Computed values

GdMn₃V₄O₁₂ [Im-3, No. 204] | Boltzmann equation in the hybrid HSE06 (remark: without scattering by spins) | κ_L anisotropy (max/min) at 300 K from the HSE06 phonon BTE 1.00 | lowest directional lattice thermal conductivity at 300 K from the Boltzmann transport equation with HSE06 4.15 W/m·K | mean phonon thermal conductivity at 300 K from Boltzmann transport with the HSE06 hybrid functional 4.15 W/m·K
Mg4VO5 [I4/m] | Boltzmann equation in the hybrid HSE06 (remark: without scattering by spins) | κ_L anisotropy (max/min) at 300 K from the HSE06 phonon BTE 1.03 | lowest directional lattice thermal conductivity at 300 K from the Boltzmann transport equation with HSE06 31.92 W/m·K | HSE06 lattice thermal conductivity κ_lat at 300 K, averaged over x, y and z 32.29 W/m·K
Er4Si3 [I-43d] | Boltzmann equation in the hybrid HSE06 (remark: without scattering by electrons; metallic, and in good metals electrons carry most of the heat; the lattice part leaves out scattering by electrons, so may be too high) | κ_L anisotropy (max/min) at 300 K from the HSE06 phonon BTE 1.00 | lowest directional lattice thermal conductivity at 300 K from the Boltzmann transport equation with HSE06 6.78 W/m·K | mean phonon thermal conductivity at 300 K from Boltzmann transport with the HSE06 hybrid functional 6.78 W/m·K
AgCuHgGeTe₄ [I-4, No. 82] | Boltzmann equation in the hybrid HSE06 (remark: k-mesh untested) | κ_L anisotropy (max/min) at 300 K from the HSE06 phonon BTE 1.04 | lowest directional lattice thermal conductivity at 300 K from the Boltzmann transport equation with HSE06 1.45 W/m·K | mean phonon thermal conductivity at 300 K from Boltzmann transport with the HSE06 hybrid functional 1.48 W/m·K